- amorphous Zn36Sn30Ga29In5 oxide: r²SCAN+rVV10 (remark: a learned potential made the glass) density ρ 5.993 g/cm3, modulus of elasticity in tension 115.605 GPa, average cation CN 4.960, average bond length 2.003 Å, formation energy per atom (E_form) -1.775 eV per atom
- LaO6Y3 (R3): r²SCAN shear modulus G 59 GPa, modulus of elasticity in tension 155 GPa
- RhRuTa2 (I4/mmm): r²SCAN plasma energy 6.66 eV, Fermi velocity vF (rms) 5.10 ×10⁵ m/s, ρ0λ product 6.22 ×10⁻¹⁶ Ω m², minimum unscreened plasma frequency 5.96 eV, ωp,max 6.98 eV, resistivity–mean free path product along the best axis 5.83 ×10⁻¹⁶ Ω m²
- YZn12 (I4/mmm): r²SCAN CIELAB lightness L* 85, a* -3, b* coordinate in CIELAB colour space -4, C* (CIELAB color) 5
- MoSi2Ti3 (P-3m1): PET-OMat-S (machine-learned potential) GH 61.45 GPa, E_VRH 163.4 GPa, C11 253.8 GPa, C12 157.5 GPa, C13 63.17 GPa, C33 366.5 GPa
- Cu2Ga4Sr3 (C2/m): r²SCAN bulk modulus B0 48 GPa
- GeLa2MoO8 (I-4), neutral Ge vacancy (V_Ge), pure-element reservoirs, 48-atom supercell: PBEsol formation enthalpy 11.44 eV
- MgPPd5 (P4/mmm), isolated Pt impurity: r²SCAN (remark: it replaces Pd) solution energy referenced to the solute chemical potential at saturation -0.06 eV, solute-induced volume change 0.2 Å³ per solute atom
- La3OZn (Imma), (101) slab, outermost layer La2Zn2, subsurface La: r²SCAN+rVV10 electron work function 2.48 eV
- YPtP (P-6m2): r²SCAN resistivity at 300 K with current parallel to a 30 micro-ohm cm, ρc(300 K) 25 micro-ohm cm
- rubidium tetrafluoroborate (Pnma), (210) slab, outermost layer F, subsurface F and RbBF2, from the bulk band edges: HSE06 CBM depth below vacuum 0.39 eV
- AlIrTa (P-62m): r²SCAN calculated Eg 0.00 eV